SmRbTe2 [R-3m]
functional: PBEsol with Hubbard-I f levels
calculated Eg in the Hubbard-I limit (zero or 4f-level-limited): 1.6 eV